Simulation summary

When amorphous Zn54Sn46 oxide is calculated with r²SCAN+rVV10 (remark: a learned potential made the glass), the density is 6.243 g/cm³, the Young's modulus is 114.874 GPa, the mean coordination of the cations is 5.163, the mean bond length is 2.045 Å and the formation energy is -1.675 eV/atom.

We ran r²SCAN on FeSi64 (P-43m) and found that its energy above hull is 37 meV/atom, its cohesive energy is 4.64 eV/atom and its density is 2.38 g/cm³.